DFT results

formula	space group	theory	result
CaNb31N32	Pm-3m	r²SCAN	magnetic moment 0.00 μB per formula unit
C14 TaMn2	-	r²SCAN	net magnetic moment 0.00 μB per formula unit
BaCo2NbN3	Pm	r²SCAN	magnetic moment per formula unit 0.00 μB
AgBF4	I-4	r²SCAN	magnetic moment 0.00 μB per formula unit